a-Ge23Se77 by r²SCAN+D3 (remark: a learned potential made the glass) -> formation energy -0.117 eV per atom
amorphous 56SiO2–32.1SrO–8.3TiO2–3.6Ta2O5 (mol%) by r2SCAN meta-GGA (remark: a learned potential made the glass) -> formation energy -3.090 eV per atom
a-Ge23S44.7Te32.3 by r²SCAN+D3 (remark: a learned potential made the glass) -> formation energy -0.134 eV per atom
amorphous 88.3SiO2–7.8Al2O3–3.9La2O3 (mol%) by r2SCAN meta-GGA (remark: a learned potential made the glass) -> formation energy -2.988 eV per atom